Q: What does HSE06 hybrid DFT give for Fr2LiScF6 in Fm-3m?
A: The theoretical bandgap is 8.81 eV.

Task: estimate the HSE06 hybrid DFT result for KAl₃GeAs₂ in Ama2.
Answer: theoretical bandgap 0.59 eV

Q: What does r2SCAN meta-GGA give for AgPdO₂ in Pmmm?
A: The theoretical bandgap is 0.00 eV.

Task: estimate the HSE06 hybrid DFT result for Mg7Co2O9 in C2/m.
Answer: theoretical bandgap 4.47 eV

Task: estimate the HSE06 hybrid DFT result for BiOF in Pbcm.
Answer: theoretical bandgap 4.41 eV
Experimentally, BiOF (P4/nmm) has a band gap of 3.4 eV.

Q: What does DFT-LDA give for Sn3As2SeS5 in P1?
A: The theoretical bandgap is 0.00 eV.

Task: estimate the HSE06 hybrid DFT result for InAl₃P₄ in P4̄3m (in the unit cell of InAl₃As₄).
Answer: theoretical bandgap 2.52 eV

Task: estimate the r2SCAN meta-GGA result for LiIrTl₂H₆ in P3̄m1.
Answer: theoretical bandgap 2.13 eV

Task: estimate the HSE06 hybrid DFT result for Sr₂LaNbN₄ in P4̄2₁c.
Answer: theoretical bandgap 2.75 eV

Task: estimate the HISS result for La₂MgZnN in P4/mmm (pressurized to 1.5 GPa).
Answer: theoretical bandgap 0.00 eV

Q: What does HSE06 hybrid DFT give for A-type Gd₂O₃?
A: The theoretical bandgap is 5.57 eV.
As measured, Gd2O3 (cubic, Ia-3) has a band gap of 5.4 eV.

Q: What does HSE06 hybrid DFT give for CoNi₃Si₂ in P6̄m2?
A: The theoretical bandgap is 0.00 eV.

Task: estimate the r2SCAN meta-GGA result for Pd6Ag2BAs in R-3.
Answer: theoretical bandgap 0.00 eV

Q: What does HSE06 hybrid DFT give for PmF3 in I4/mmm (remark: 4f levels left out)?
A: The theoretical bandgap is 7.22 eV.

Q: What does r²SCAN+rVV10 give for CaWMo2S4 in P-1?
A: The theoretical bandgap is 1.33 eV.

Q: What does HSE06 hybrid DFT give for RbSrRuO₃ in C2/m?
A: The theoretical bandgap is 2.20 eV.